formula & symmetry & functional & rms electron speed at E$_{F}$ [×10⁶ m/s] & ħω_ln [meV] & ħω̄_2 [meV] & Eliashberg function moment 2∫ω α²F(ω) dω [meV²] & λ-weighted median phonon energy [meV] & phonon cutoff energy [meV] \\
\hline
Al1 Ni4 Zr5 & P4/m & DFT (r2SCAN) & 0.28 & 12 & 16 & 120 & 14 & 37 \\
Au5 Sn1 & R32 & PBEsol + SOC & 0.89 & 6.5 & 8.4 & 33 & 6.3 & 18 \\